formula & space group & theory & remark & unit cell volume [Å³] & number of atoms in the cell \\
\hline
Be$_2$Si$_2$As$_3$P & C2, no. 5 & r2SCAN & - & 293.4 & 16 \\
Cr$_3$Al & Fm$\bar{3}$m, no. 225 & r2SCAN+rVV10 & doubtful & 214.0 & 16 \\